formula & symmetry & case & method & remark & result \\
\hline
WV$_{2}$C (tungsten vanadium carbide) & Cmcm, No. 63 & - & AM05 & - & D(E) averaged from about 0.2 eV below to about 0.2 eV above E$_{F}$ 0.484 states/eV per atom \\
YRh5As2 & Immm & - & r2SCAN & - & formation enthalpy -0.7 eV atom⁻¹ \\
Si$_{2}$CN$_{4}$(100)/IrF$_{3}$(10$\bar{1}$4) & - & - & r2SCAN+rVV10 with HSE06 band edges & - & VBO (film − the substrate) -1.56 eV; CBO (film − the substrate) 0.976 eV \\
Ba$_{2}$CuN$_{2}$ (barium copper nitride) & I4/mmm, No. 139 & (100) surface, 8.0 Å slab & LDA & doubtful: it includes the strain energy of another functional's geometry & surface energy 0.8 J/m^2 \\